Simulation summary

BEEF-vdW predicts that cubic Zr₃MnO in Pm-3m (uniaxial strain ∥ [110]: -3%) has a net magnetization of 0.5 μB/atom.
DFT (r2SCAN) predicts that tetragonal VNi₉Si₂ in P4/mmm has a net magnetization of 0.0 μB/atom.
r2SCAN+U gives trigonal Mn₁₃FeSi₂O₂₂ in P-3m1 a net magnetization of 1.4 μB/atom.
r2SCAN+U predicts that rhombohedral NaNi₃(CO₃)₄ in R32 has a net magnetization of 0.2 μB/atom.
optB86b-vdW gives tetragonal HfFeIr₂Co₂AlGa in P-4m2 ((1,1) superlattice) a net magnetization of 0.7 μB/atom.
DFT (r2SCAN) gives hexagonal VPt₃ in P6₃/mmc (collinear AFM, moments changing sign from one (0001) plane to the next) a net magnetization of 0.0 μB/atom. Experiment gives VPt3 (Cu3Au type, Pm-3m) a saturation moment per atom of 0.0253 μB (atomically ordered).
hybrid DFT (HSE06) gives monoclinic PdCr₂Te₄ in C2/m (remark: not the ground state) a net magnetization of 0.9 μB/atom.
r2SCAN+rVV10 predicts that monoclinic C₂H₈Co₂O₈P₂ in P2₁/c has a net magnetization of 0.0 μB/atom.